Simulation summary

Task: estimate the r²SCAN result for Mg₈IrBi₂ (space group #12).
Answer: reflectivity (450 nm) 64 %, reflectivity (550 nm) 61 %, reflectivity (633 nm) 56 % and reflectivity (650 nm) 55 %

Task: estimate the r²SCAN result for intermetallic Mg<sub>2</sub>Au<sub>4</sub>Ga (space group #12).
Answer: absolute value of the nuclear quadrupole coupling constant of gallium 16.9 MHz and max. NQR freq. (Ga) 8.52 MHz

Q: What does r²SCAN give for Nb4ZnC2 (space group Cmcm)?
A: The V<sub>zz</sub> at the Zn nucleus is 0.19 ×10²¹ V/m², the η<sub>Q</sub>(Zn) is 0.43, the absolute value of the nuclear quadrupole coupling constant of zinc is 0.563 MHz, the max. NQR freq. (Zn) is 0.163 MHz, the V<sub>zz</sub> at the C nucleus is -0.54 ×10²¹ V/m² and the η<sub>Q</sub>(C) is 0.06.

Q: What does r²SCAN give for intermetallic Ba<sub>3</sub>Pt<sub>2</sub>Au<sub>3</sub> (space group #63)?
A: The reflectivity (450 nm) is 39 %, the reflectivity (550 nm) is 38 %, the reflectivity (633 nm) is 39 % and the reflectivity (650 nm) is 40 %.

Task: estimate the r2SCAN + spin-orbit coupling result for p-type carriers in ZnBe<sub>2</sub>S<sub>3</sub> (zinc beryllium sulfide) (space group #43).
Answer: Seebeck coefficient at 600 K and a carrier concentration of 1e+18 cm⁻³ 679 μV/K, Seebeck coefficient at 600 K and a carrier concentration of 1e+19 cm⁻³ 481 μV/K, Seebeck coefficient at 600 K and a carrier concentration of 1e+20 cm⁻³ 289 μV/K and Seebeck coefficient at 600 K and a carrier concentration of 1e+21 cm⁻³ 121 μV/K

Q: What does r²SCAN give for Zr<sub>10</sub>AlSnSb<sub>4</sub> (zirconium aluminum tin antimonide) (space group #97)?
A: The elastic stiffness constant C<sub>11</sub> is 223 GPa, the elastic stiffness constant C<sub>12</sub> is 92.1 GPa, the elastic stiffness constant C<sub>13</sub> is 61.3 GPa, the elastic stiffness constant C<sub>33</sub> is 189 GPa, the elastic stiffness constant C<sub>44</sub> is 41.6 GPa and the elastic stiffness constant C<sub>66</sub> is 80.1 GPa.

Q: What does r2SCAN+rVV10 with HSE06 band edges give for R3m InGaZnO4(11-20) on P4mm PbTiO3(100)?
A: The valence-band edge of the film above that of the substrate is -0.87 eV and the conduction-band edge of the film above that of the substrate is -0.74 eV.

Q: What does r²SCAN give for intermetallic Sc<sub>3</sub>Mg<sub>2</sub>Ni<sub>3</sub> (space group #193)?
A: The perceptual lightness L* is 79, the color coordinate a* is 3, the b* is 2 and the C* value in CIELAB color space is 3.

Task: estimate the r2SCAN+rVV10 shifted to the HSE06 gap result for Ag2HgGeSe2S2 (space group C2).
Answer: n<sub>∞</sub> 2.85, ε<sub>∞</sub> 8.11, n at 589 nm 3.11, long-wavelength Δn 0.051, birefringence Δn at 589 nm 0.158 and optical absorption edge at 1 μm⁻¹ (direct transitions only) 1.14 eV

Q: What does r²SCAN give for AlZnON (space group #26)?
A: The bulk modulus is 172 GPa.

Task: estimate the r2SCAN+rVV10 result for non-crystalline tantalum hafnium lanthanum niobium oxide (Hf/(Ta+Hf+La+Nb) = 0.26, La/(Ta+Hf+La+Nb) = 0.15, Nb/(Ta+Hf+La+Nb) = 0.11) (remark: a learned potential made the glass).
Answer: density d 7.60 g cm⁻³

Task: estimate the r2SCAN+U result for Ba3CaFe2O9 (space group P63/mmc) (at 300 K).
Answer: median free path ℓ of the phonons that carry heat 15 nm, κ-weighted median phonon speed 2.5 km s⁻¹ and median relaxation time of heat-carrying phonons 6.0 ps

Q: What does r²SCAN give for the (11-20) surface of intermetallic BaRh<sub>2</sub>Zn (space group #166) (d<sub>slab</sub> = 4.4 Å)?
A: The D(E) averaged from about 0.2 eV below to about 0.2 eV above E<sub>F</sub> is 1.073 states/eV per atom.

Task: estimate the r2SCAN shifted to the HSE06 gap result for Ra<sub>3</sub>Y<sub>2</sub>MoO<sub>9</sub> (radium yttrium molybdenum oxide) (space group #164).
Answer: n<sub>∞</sub> 2.12, ε<sub>∞</sub> 4.48, n at 589 nm 2.19, long-wavelength Δn 0.000, birefringence Δn at 589 nm 0.001 and Abbe value 19

Task: estimate the r²SCAN result for K<sub>3</sub>Ca<sub>2</sub>BiO<sub>6</sub> (potassium calcium bismuth oxide) (space group #12).
Answer: hole effective mass at 2 degrees from the crystallographic a direction 3.6 m_0, hole effective mass along [010] 4.7 m_0 and valence-band hole effective mass at an angle of 2° to the reciprocal axis c* 8.2 m_0

Q: What does r²SCAN give for Li5NI2 (space group Immm)?
A: The energy above hull (E<sub>hull</sub>) is 0.0 meV atom⁻¹, the energy of cohesion is 2.84 eV/atom, the ρ<sub>calc</sub> is 3.08 g cm⁻³ and the formation energy per atom including spin-orbit coupling is -0.933 eV/atom.